Calculated properties

[DFT-r2SCAN] Sc₅Ir₆Ga [Immm]: mean Bader basin volume V_Bader of Sc = 9.2 Å³, mean Bader basin volume V_Bader of Ir = 22.4 Å³, mean Bader basin volume V_Bader of Ga = 11.9 Å³